DFT results

With r2SCAN with spin–orbit coupling, we obtain for hole transport in distorted perovskite SrHfS3 a Seebeck coefficient at 600 K and a carrier concentration of 1e+18 cm⁻³ of 593 μV K⁻¹, a Seebeck coefficient at 600 K and a carrier concentration of 1e+19 cm⁻³ of 397 μV K⁻¹, a Seebeck coefficient at 600 K and a carrier concentration of 1e+20 cm⁻³ of 218 μV K⁻¹ and a Seebeck coefficient at 600 K and a carrier concentration of 1e+21 cm⁻³ of 105 μV K⁻¹.
With HSE06 with spin–orbit coupling, we obtain for hole transport in β-GaSe in P6_3/mmc a Seebeck coefficient at 600 K and a carrier concentration of 1e+18 cm⁻³ of 524 μV K⁻¹, a Seebeck coefficient at 600 K and a carrier concentration of 1e+19 cm⁻³ of 327 μV K⁻¹, a Seebeck coefficient at 600 K and a carrier concentration of 1e+20 cm⁻³ of 148 μV K⁻¹ and a Seebeck coefficient at 600 K and a carrier concentration of 1e+21 cm⁻³ of 16 μV K⁻¹.